{"formula": "Ca2AlO3Br", "sg": "P4/nmm, no. 129", "xc": "r2SCAN+rVV10", "layer thickness between outermost nuclei [Å]": 12.13, "layer strain when freed [%]": 0.0, "layer spacing in the crystal [Å]": 15.00, "shortest contact between layers [Å]": 3.90}